Computed values

Q: What does DFT-r2SCAN give for Hf₅In₂C₃ [R-3m]?
A: The energy of formation is -0.89 eV per atom.

Task: estimate the DFT-HSE06 result for the complex formed by fluorine replacing oxygen and nitrogen replacing oxygen in B4 ZnO.
Answer: transition level above valence band (+1/0) 0.95 eV and transition level below conduction band (+1/0) 1.58 eV

Q: What does DFT-r2SCAN give for D0a NbNi₃?
A: The elastic constant (C11) is 382 GPa, the elastic constant (C12) is 139 GPa, the elastic constant (C13) is 167 GPa, the elastic constant (C22) is 393 GPa, the elastic constant (C23) is 163 GPa and the elastic constant (C33) is 365 GPa.

Q: What does SevenNet-l3i5 (machine-learned potential) give for CdInNO [Pmc2₁]?
A: The lowest optical phonon at the zone centre (negative if imaginary) is 65.26 cm⁻¹.